{"compound": "monoclinic MoZnO4", "method": "r2SCAN meta-GGA", "average second-order on-site IFC of Zn atoms [N/m]": 123, "average second-order on-site IFC of Mo atoms [N/m]": 692, "average second-order on-site IFC of O atoms [N/m]": 241}